Simulation summary

PBE run on ordered Mn3Ge0.5Si0.5 (space group No. 123) (remark: not the ground state) finished: cell volume (8 atoms) = 94.57 Å³
r2SCAN run on Pt5ScSn5Zr4 (space group No. 160) finished: cell volume (hexagonal axes) = 973.8 Å³, number of formula units Z = 3
r2SCAN+rVV10 run on CsI (cesium iodide) (space group No. 225) finished: cell volume (8 atoms) = 452.1 Å³
r2SCAN run on As2LiNi2 (space group No. 139) finished: cell volume = 151.2 Å³, number of formula units Z = 2